Simulation summary

| compound | symmetry | system | method | formation energy per atom [eV per atom] |
|---|---|---|---|---|
| orthorhombic Al5Co4Ir | Cmmm, orthorhombic | - | PBEsol | -0.67 |
| Cs2MgZn2S4 | C2/m | - | r2SCAN+rVV10 | -1.31 |
| rhombohedral Sn2V3 | R-3m, rhombohedral | - | r²SCAN | -0.07 |
| tetragonal HPSrTc | P4/nmm, tetragonal | - | r²SCAN | -0.80 |
| cementite-type PPd3 | - | no spin | r²SCAN | -0.51 |
| rhombohedral MoNiO3 | R3c, rhombohedral | - | r2SCAN+U | -1.64 |
| Sr2NiUO6 | P21/c | - | r2SCAN+U | -2.94 |
| tetragonal As4BaCu2 | I4/mmm, tetragonal | - | r2SCAN+rVV10 | -0.40 |